| Formula | Space group | Theory | Band gap Eg including spin-orbit coupling (r2SCAN) [eV] | lab value |
|---|---|---|---|---|
| trigonal SnGaInF₆ | P3m1, trigonal | r²SCAN + spin-orbit coupling | 3.20 | - |
| SrCu2Se2 | Pnma | r²SCAN + spin-orbit coupling | 0.83 | - |
| CuNbO3 | R-3 | r²SCAN + spin-orbit coupling | 1.29 | CuNbO3 (C2/m): band gap 2.0 eV (approximate value) |
| CsTl2BiBr6 | R3 | r²SCAN + spin-orbit coupling | 2.35 | - |
| triclinic MgSb₂H₄F₁₆ | P1̄, triclinic | r²SCAN + spin-orbit coupling | 6.03 | - |
| rhombohedral YLa₃Tl₄S₈ | R3̄m, rhombohedral | r²SCAN + spin-orbit coupling | 2.00 | - |
| rhombohedral YLiSe₂ | R3̄m, rhombohedral | r²SCAN + spin-orbit coupling | 1.89 | - |
| triclinic C₃₀H₃₀N₆O₄ | P1̄, triclinic | r²SCAN + spin-orbit coupling | 0.23 | - |